HP-Bi2O3 (P31c) | r2SCAN | static k value 39.0 [observed: Bi2O3 (P21/c): static permittivity 18.2 (298 K, at 2 MHz)]
Cd2SnSeS3 (Cm) | PBEsol | static k value 9.7